Calculated properties

compound	space group	system	method	remark	result
OsB$_2$/4H-SiC (000$\bar{1}$) Schottky contact	-	-	r²SCAN with HSE06 band edges	this method failed its lab check	electron barrier 1.27 eV; hole barrier 1.87 eV
Pb3Sn2S3Se2	R3m	at 2 GPa	GGA-PBEsol	-	lattice constant a 4.139 Å; lattice constant c 50.71 Å; density 7.369 g/cm³; mean distance to the nearest neighbour 2.896 Å
zinc-blende BiGa	F$\bar{4}$3m	-	r²SCAN+rVV10	-	volume 32 Å³ per atom
MgIr2	P63/mmc	-	r²SCAN	-	states at Fermi level with spin-orbit coupling 0.71 per eV per atom; cohesive energy with spin-orbit coupling 5.16 eV/atom
hexagonal Al$_3$RuLa$_3$Ge$_2$	P$\bar{6}$2m	-	r²SCAN	-	reflectance (450 nm) 53 %; reflectance (550 nm) 51 %; reflectance (633 nm) 48 %; reflectance (650 nm) 48 %
orthorhombic In$_5$CuPtSr	Imm2	-	r²SCAN	-	states at the Fermi level per eV per atom of its element (Sr 4d) 0.27; states at the Fermi level per eV per atom of its element (Pt 5d) 0.21; states at the Fermi level per eV per atom of its element (Cu 3d) 0.078; states at the Fermi level per eV per atom of its element (In 5s) 0.071; states at the Fermi level per eV per atom of its element (In 5p) 0.25
monoclinic Sn$_2$Be$_2$AsP$_3$	C2	substitutional Bi on the Sn site (Bi$_{Sn}$)	the study of a defect (r²SCAN, against HSE06's band edges)	-	defect's formation energy in mid-gap, under the growth that favours it 1.62 eV; defect's formation energy in mid-gap on its cheapest site, under the growth that favours it 1.62 eV
monoclinic CdCu$_2$GeSSe$_3$	Cm	-	GGA-PBEsol	-	bulk modulus 69 GPa
CoAu2Te5	P2/m	-	r²SCAN+rVV10	-	magnetic moment 0.0 μB per atom
CdSr2IrO5	Immm	-	GGA-PBEsol	-	formation energy -1.7 eV per atom
monoclinic NaBS$_2$O$_8$	P2/c	substitutional Cl on the O site (Cl$_{O}$), at (0.16, 0.15, 0.99), Wyckoff 4g, synthesis conditions most conducive to this defect	r²SCAN with HSE06 band edges	further charges may be stable	formation energy with Fermi level at valence band top (charge +1) -0.76 eV; formation energy with Fermi level at valence band top (charge 0) 3.00 eV; formation energy with Fermi level at valence band top (charge -1) 6.76 eV
SrMgRh	P4/nmm	-	r²SCAN	-	field gradient Vzz (Sr) 0.77 ×10²¹ V/m²; field gradient's asymmetry (Sr) 0.00; quadrupole coupling size (Sr) 5.64 MHz; highest NQR line (Sr) 0.941 MHz; field gradient Vzz (Mg) -0.11 ×10²¹ V/m²; field gradient's asymmetry (Mg) 0.00
orthorhombic CdHgAsBr	Pmma	-	r²SCAN+rVV10	-	elastic constant (C44) 6.2 GPa; elastic constant (C55) 8.5 GPa; elastic constant (C66) 11.1 GPa
MgMoO4	P2/c	-	r²SCAN	-	distance to the next valence band 0.00 eV
HfW2S6	P-31m	-	r²SCAN+D3(BJ)	-	formation energy -1.0 eV per atom
nordenskiöldine (CaSnB$_2$O$_6$)	-	B 1s XPS peak, reference: ZrB2, in space group 191	r²SCAN	-	binding energy from the valence band top 188.98 eV; binding energy shift 1.08 eV; initial state part of the shift -1.84 eV; screening part of the shift 2.93 eV